Within r2SCAN, a Si_Al center in amorphous O-Al-Mg (28.6 at.% Al and 14.3 at.% Mg, balance O) (average over sites, Fermi level at the valence band maximum, relative to elemental Si and face-centred cubic Al) (remark: the same calculation in HSE06 failed its lab check; a learned potential made the glass) is found to have a defect formation energy (q = +1) of -1.29 eV, a defect formation energy (q = 0) of 2.82 eV and a defect formation energy (q = -1) of 6.24 eV. A Ti_La center in amorphous O-La (40 at.% La, balance O) (mean of the sampled sites, EF = Ev, relative to dhcp La and ω-Ti) was studied in r2SCAN (remark: the same calculation in HSE06 failed its lab check; a learned potential made the glass), where its defect formation energy (q = +1) equals -1.60 eV, its defect formation energy (q = 0) equals 1.48 eV and its defect formation energy (q = -1) equals 4.75 eV. Yb on Al's site in amorphous AlN (mean over sites, Fermi level at the valence band's top, against fcc Yb and fcc Al) was studied in r2SCAN (remark: the same calculation in HSE06 failed its lab check in oxides; a learned potential made the glass), where its defect formation energy (q = +1) equals 1.37 eV, its defect formation energy (q = 0) equals 1.31 eV and its defect formation energy (q = -1) equals 3.17 eV. O on N's site in amorphous Hf2Si2O5N2 (mean over sites, Fermi level at the valence band's top, against O2 molecules and N2 molecules) was studied in HSE06 (remark: this method failed its lab check in oxides; a learned potential made the glass; the carrier often lies away from the defect), where its defect formation energy (q = 0) equals -1.50 eV. Within HSE06, interstitial O in amorphous HfAl2O5 (mean over sites, Fermi level at the valence band's top, against O2 molecules) (remark: this method failed its lab check; a learned potential made the glass) is found to have a defect formation energy (q = 0) of 1.04 eV, a defect formation energy (q = -1) of 3.16 eV and a defect formation energy (q = -2) of 4.73 eV. Within r2SCAN, a Mg_i center in amorphous O-Ta (28.6 at.% Ta, balance O) (averaged over sites, EF − Ev = 0, μ(Mg) = E(hcp Mg) per atom) (remark: the same calculation in HSE06 failed its lab check; a learned potential made the glass) is found to have a defect formation energy (q = +2) of -7.81 eV, a defect formation energy (q = +1) of -4.32 eV and a defect formation energy (q = 0) of -0.81 eV. Within r2SCAN, an O_i center in amorphous O-La-Si (18.2 at.% La and 18.2 at.% Si, balance O) (mean across sites, Fermi energy at the valence band edge, with molecular O2 as the reference state) (remark: the same calculation in HSE06 failed its lab check; a learned potential made the glass) is found to have a defect formation energy (q = -1) of 1.87 eV and a defect formation energy (q = -2) of 2.84 eV. A Ca_In center in amorphous O-In (40 at.% In, balance O) (EF = E_VBM, μ_Ca = E(fcc Ca), μ_In = E(tetragonal In), energies per atom, average over sites) was studied in r2SCAN (remark: the same calculation in HSE06 failed its lab check; a learned potential made the glass), where its defect formation energy (q = 0) equals -1.12 eV and its defect formation energy (q = -1) equals -0.89 eV. Cl on O's site in amorphous Nb2O5 (mean over sites, Fermi level at the valence band's top, against Cl2 molecules and O2 molecules) was studied in HSE06 (remark: this method failed its lab check; a learned potential made the glass), where its defect formation energy (q = +1) equals -0.89 eV, its defect formation energy (q = 0) equals 2.84 eV and its defect formation energy (q = -1) equals 6.64 eV. A pair of cation and anion vacancies (Schottky defect) in rock-salt sodium iodide was studied in r2SCAN, where its ΔEf in the infinite-separation limit with full formal charges equals 1.67 eV. Within r2SCAN, Br on O's site in amorphous TiO2 (mean over sites, Fermi level at the valence band's top, against solid Br2 and O2 molecules) (remark: the same calculation in HSE06 failed its lab check; a learned potential made the glass) is found to have a defect formation energy (q = +1) of 1.52 eV, a defect formation energy (q = 0) of 4.30 eV and a defect formation energy (q = -1) of 7.10 eV. Within HSE06, a Cl_i center in amorphous O-Zr-Al (18.2 at.% Zr and 18.2 at.% Al, balance O) (mean across sites, Fermi energy at the valence band edge, with molecular Cl2 as the reference state) (remark: this method failed its lab check; a learned potential made the glass) is found to have a defect formation energy (q = +1) of 0.17 eV, a defect formation energy (q = 0) of 2.23 eV and a defect formation energy (q = -1) of 3.38 eV. H on O's site in amorphous GeO2 (mean over sites, Fermi level at the valence band's top, against H2 molecules and O2 molecules) was studied in r2SCAN (remark: the same calculation in HSE06 failed its lab check; a learned potential made the glass), where its defect formation energy (q = +1) equals 1.09 eV, its defect formation energy (q = 0) equals 3.91 eV and its defect formation energy (q = -1) equals 6.88 eV. Gd on Hf's site in amorphous HfSiO4 (mean over sites, Fermi level at the valence band's top, against hcp Gd and hcp Hf) was studied in r2SCAN (remark: the same calculation in HSE06 failed its lab check; a learned potential made the glass), where its defect formation energy (q = 0) equals 2.56 eV and its defect formation energy (q = -1) equals 3.04 eV. A H_O center in amorphous O-La-Hf (18.2 at.% La and 18.2 at.% Hf, balance O) (site-averaged, EF at the VBM, chemical potentials referenced to molecular H2 and O2) was studied in r2SCAN (remark: the same calculation in HSE06 failed its lab check; a learned potential made the glass), where its defect formation energy (q = +1) equals 1.91 eV, its defect formation energy (q = 0) equals 5.57 eV and its defect formation energy (q = -1) equals 9.24 eV. A S_O center in amorphous O-Si (33.3 at.% Si, balance O) (averaged over sites, EF = E_VBM, chemical potentials from orthorhombic S8 and molecular O2) was studied in r2SCAN (remark: the same calculation in HSE06 failed its lab check; a learned potential made the glass), where its defect formation energy (q = +2) equals 3.52 eV, its defect formation energy (q = +1) equals 3.32 eV, its defect formation energy (q = 0) equals 3.91 eV and its defect formation energy (q = -1) equals 10.38 eV. A pair of cation and anion vacancies (Schottky defect) in CsCl-type caesium iodide was studied in RPA+ on r2SCAN's orbitals (remark: not checked against measurements), where its ΔEf in the infinite-separation limit with full formal charges equals 1.44 eV.